First-principles data

Pa2BeB10 in P4/mmm by DFT (r2SCAN) → calculated density 7.77 g/cm3, energy above the lowest-energy combination of other phases 40 meV/atom, cohesive energy (E_coh) 6.48 eV/atom, DOS(EF) 0.33 per eV per atom
sinoite (Si₂ON₂) by DFT (r2SCAN) → hole mass along the b-axis 2.2 m_e, effective mass of holes in the a direction 2.6 m_e, mh* (∥ c) 5.7 m_e
Hf-Rh-Ga compound Hf₂RhGa₃ in Cm, #8 by DFT (r2SCAN) → imaginary part of the dielectric constant due to interband transitions at 0.5 eV 82, imaginary part of the dielectric constant due to interband transitions at 0.75 eV 43, imaginary part of the dielectric constant due to interband transitions at 1 eV 38, imaginary part of the dielectric constant due to interband transitions at 1.25 eV 28, imaginary part of the dielectric constant due to interband transitions at 1.5 eV 21, imaginary part of the dielectric constant due to interband transitions at 2 eV 19
LaMg16Al12 in I-43m by DFT (r2SCAN) → mean net atomic charge of La from Bader analysis 0.98 e, mean net atomic charge of Mg from Bader analysis 1.36 e, mean net atomic charge of Al from Bader analysis -1.89 e
MgNi4Sn in F-43m by DFT (r2SCAN) → computed electronic band gap Eg with SOC included 0.00 eV
Ra₂ThO₄ (radium thorium oxide) in Pbam, #55 by hybrid DFT (HSE06) → computed band gap 4.14 eV
Sr₂PtSi₃ (strontium platinum silicide) in P6/mmm, #191 by DFT (r2SCAN) → DOS(EF) 0.41 per eV per atom
BaSnAsO in P6₃mc, #186 by r2SCAN+rVV10 → reflectance at 450 nm 28 %, reflectance at 550 nm 33 %, reflectance at 633 nm 30 %, reflectance at 650 nm 29 %